DFT results

BeHg$_9$Mg$_2$S$_6$Te$_6$ (space group No. 8) | PBEsol | ΔH$_{mix}$ relative to BeHg$_3$S$_2$Te$_2$ (R3m) and MgHg$_3$S$_2$Te$_2$ (R3m): -5.412 meV/atom